Simulation summary

Ba3Gd4O9 (barium gadolinium oxide) (R32, No. 155)
functional: r2SCAN
Curie-Weiss temperature θCW: -8.0 K

Sr2TaMoO6 (I4/m)
functional: r2SCAN
Curie-Weiss temperature θCW: -438 K

Sc8Sn intermetallic (I4/mmm, No. 139)
functional: r2SCAN
Curie-Weiss temperature θCW: 230 K

AgF12P2 (P-1, No. 2)
functional: r2SCAN+rVV10
Curie-Weiss temperature θCW: 6.2 K

WCoSi (tungsten cobalt silicide) (Pnma, No. 62)
functional: r2SCAN
Curie-Weiss temperature θCW: 30 K

Ca3BiRu4O14 (calcium bismuth ruthenium oxide) (R-3m, No. 166)
functional: r2SCAN
Curie-Weiss temperature θCW: -569 K

Zr6FeAl2 intermetallic (P-62m, No. 189)
functional: r2SCAN
Curie-Weiss temperature θCW: 250 K

Li8NbO6 (lithium niobium oxide) (P-1, No. 2)
functional: r2SCAN
Curie-Weiss temperature θCW: -14 K

langasite Ba3Fe3NbO14Si2
functional: r2SCAN+U
Curie-Weiss temperature θCW: -128 K
lab value: Curie-Weiss temperature = -180 K

NiIr3 intermetallic (R-3m, No. 166)
functional: r2SCAN
Curie-Weiss temperature θCW: 225 K

Ga2VMoO6 (C2/c)
functional: r2SCAN+U
Curie-Weiss temperature θCW: -0.43 K

Na2MnHfTe4 (sodium manganese hafnium telluride) (P2/m, No. 10)
functional: r2SCAN+rVV10
Curie-Weiss temperature θCW: -41 K